First-principles data

crystal	space group	method	total spin moment per formula unit [μB]
NiSnCl6	P-31c	r²SCAN+U+rVV10	0.00